First-principles data

When Rb2CuBr3Cl [Immm] is calculated with r2SCAN+rVV10, the ΔE_hull is 21 meV per atom, the cohesive energy is 3.06 eV per atom, the DOS at the Fermi level is 0.18 per eV per atom, the bare linear specific-heat coefficient γ_b is 3.01 mJ/(mol K²) and the crystallographic density D_x is 4.05 g cm⁻³.
When the calcium lanthanum nitride CaLa2N [R-3m, No. 166] is calculated with r2SCAN+rVV10, the ΔE_hull is 46 meV per atom, the cohesive energy is 4.63 eV per atom, the DOS at the Fermi level is 0.81 per eV per atom, the bare linear specific-heat coefficient γ_b is 7.64 mJ/(mol K²) and the crystallographic density D_x is 4.59 g cm⁻³.